Calculations on CeVSbO6 (No. 163) with HSE06 hybrid DFT yield a calculated minimum vertical gap between the valence and conduction bands of 1.45 eV and a calculated energy gap including spin-orbit interaction of 1.29 eV.

Calculations on neutral Y on the Ir site (YIr) in SrYIr4 (No. 216) (vs. pure elements, 24 atoms/cell) with r²SCAN+D3(BJ)+SOC yield a defect formation energy of 1.4 eV.